DFT results

Within DFT-r2SCAN, Hf4WMn5 (space group P4/mmm) (remark: another spin order may be lower) is found to have a total magnetization per formula unit of 2.55 μ_B.
Within DFT-PBE, AgOsCa2O6 (space group Fm-3m) (remark: another spin order may be lower) is found to have a total magnetization per formula unit of 1.42 μ_B.
Cs2BeSiH6 (space group #156) was studied in DFT-r2SCAN, where its total magnetization per formula unit equals 0.00 μ_B.
AlPS4 (aluminum thiophosphate) (space group #112) was studied in r2SCAN+rVV10, where its total magnetization per formula unit equals 0.00 μ_B.